| Crystal | Space group | Method | non-dissociative N₂ adsorption energy with the RPBE functional [eV] |
|---|---|---|---|
| rhombohedral ScS(011̄2) surface | #160 | RPBE | -1.40 |